orthorhombic ScPt2Si (Cmcm); r2SCAN+rVV10; work of adhesion to MgO(001) by r2SCAN+rVV10: 1.04 J/m²